Computed values

calcium manganese zinc phosphide (CaMnZnP₂) (P2₁/c); DFT (r2SCAN); unit-cell volume (Z = 4): 384.0 Å³; volume per atom: 19.20 Å³
Ag2CuAsSe4 (I-4); DFT (r2SCAN); cell volume (Z = 2): 389.4 Å³
V12ZnHg3N2 (I4mm); DFT (r2SCAN); cell volume V: 477.9 Å³; number of atoms in the cell: 36
Zn-Sc-Pd compound Zn₂ScPd₃ (P4/mmm); PET-OMAD-S (machine-learned potential); cell volume (Z = 1): 89.53 Å³; volume per atom: 14.92 Å³
Mg-Pd-Cu compound Mg₃PdCu (Cmcm); DFT (PBEsol); cell volume: 333.6 Å³; number of atoms in the cell: 20
lithium uranium fluoride (Li₃UF₆) (Cmcm); hybrid DFT (HSE06); unit cell volume (40 atoms): 428.0 Å³
Hf-Ti-Mo-Co compound HfTiMoCo (P4mm); r2SCAN+rVV10; volume of the unit cell (4 atoms): 62.52 Å³; volume per atom: 15.63 Å³
lanthanum copper oxide (LaCuO) (I4/mmm); DFT (PBE); unit cell volume (Z = 8): 511.9 Å³
La-Th-Au compound LaTh₆Au₃ (P6₃mc); DFT (r2SCAN); volume of the conventional unit cell: 597.6 Å³; number of formula units Z: 2; volume per atom: 29.88 Å³
SnSiGe₂ (R3m); rev-vdW-DF2; unit cell volume (hexagonal axes): 308.2 Å³; number of atoms in the cell: 12
cadmium manganite (Imma); r2SCAN+rVV10; conventional cell volume (28 atoms): 325.3 Å³
Co-Pt-Pd compound CoPt₂Pd₂ (I4mm); EAM (force field); cell volume (Z = 2): 140.5 Å³
ZB gallium(III) arsenide; DFT (PBE); conventional cell volume: 189.5 Å³; number of formula units Z: 4; volume per atom: 23.69 Å³
Li2BaSrBr6 (P4/mmm); PET-MAD-S 1.6 (machine-learned potential); volume of the unit cell (10 atoms): 270.2 Å³
stannite CZGSe; DFT (PBEsol); unit cell volume: 343.4 Å³; number of atoms in the cell: 16
lithium zinc nitride (P6₃mc); rev-vdW-DF2; volume of the conventional unit cell: 58.92 Å³; number of formula units Z: 2; volume per atom: 9.820 Å³